Calculated properties

compound  symmetry  case  theory  result
Hf2NbC2  No. 15  -  DFT-r2SCAN  compression modulus 196 GPa
chalcopyrite silver gallium diselenide  -  electron carriers  r²SCAN with spin–orbit coupling  300 K Seebeck coefficient when doped to 1e+18 carriers per cubic centimeter -209 μV K⁻¹; 300 K Seebeck coefficient when doped to 1e+19 carriers per cubic centimeter -70 μV K⁻¹